With r2SCAN+rVV10 with HSE06 band edges, we obtain for substitutional Mg on the Ac site (MgAc) in CaAcAgTe3 in P2_1/m, #11 a (-1/0) charge transition level above the VBM of 0.04 eV and a (-1/0) charge transition level below the CBM of 1.44 eV. With r2SCAN with spin–orbit coupling, we obtain for holes in SrAgSF in P4/nmm a thermopower at room temperature for a doping level of 1e+18 cm⁻³ of 652 μV/K, a thermopower at room temperature for a doping level of 1e+19 cm⁻³ of 453 μV/K, a thermopower at room temperature for a doping level of 1e+20 cm⁻³ of 256 μV/K and a thermopower at room temperature for a doping level of 1e+21 cm⁻³ of 74 μV/K. Calculations on substitutional Pd on the Co site (PdCo) (site 4 of 7) in Co7NiCu4 in P3m1, #156 (doped with 14.3% palladium) with LDA (VWN) yield an average DOS within approximately ±0.4 eV of the Fermi level of 0.844 states/eV per atom, a spin polarization near the Fermi level of -45.62 %, a total spin magnetic moment of the cell of 10.3 μ_B and a largest atomic spin magnetic moment of 1.748 μ_B. Calculations on TaNb12Pd3 in Pmmm, #47 with r2SCAN yield an ε′(633 nm) of -9.9 and an imaginary part of the dielectric constant at a wavelength of 633 nm of 35.